Calculated properties

When T2-V5SiB2 is calculated with r²SCAN, the elastic constant (C11) is 509 GPa, the elastic constant (C12) is 104 GPa, the elastic constant (C13) is 123 GPa, the elastic constant (C33) is 441 GPa, the elastic constant (C44) is 195 GPa and the elastic constant (C66) is 172 GPa.